rhombohedral Sc4Rh3 (space group R-3m, rhombohedral) | r2SCAN | reflectance (λ = 450 nm): 37 % | reflectance (λ = 550 nm): 52 % | reflectance (λ = 633 nm): 55 % | reflectance (λ = 650 nm): 56 %
Th5GeSe4 (space group Immm) | r²SCAN+rVV10 | germanium electric field gradient (Vzz): 2.37 ×10²¹ V/m² | Ge quadrupolar asymmetry parameter ηQ: 0.33 | magnitude of the Ge quadrupole coupling constant: 11.2 MHz | max. NQR freq. (Ge): 1.86 MHz
GaPSe4 (space group P-42c) | r²SCAN+rVV10 | average volume per atom: 27.5 Å^3/atom
orthorhombic TiTaSi2 (space group Pmc21, orthorhombic) | r2SCAN | e-ph coupling constant: 0.443 | electron mean free path at room temperature: 4.993 nm